First-principles data

PET-OMat-S (machine-learned potential) predicts that Co3Ag2PdSb6 [R-3, no. 148] has a cell volume V (hexagonal axes, Z = 3) of 717.0 Å³. GGA-PBEsol gives Cs2BeO2 [I4/mmm, no. 139] a unit cell volume of 236.1 Å³ and a number of atoms in the cell of 10. SG4 gives Sc4TiNi5 [P4/mmm] a unit-cell volume (10 atoms) of 149.3 Å³. r2SCAN+rVV10 gives NaLi2As [P6_3mc, no. 186] a volume of the unit cell (8 atoms) of 150.2 Å³.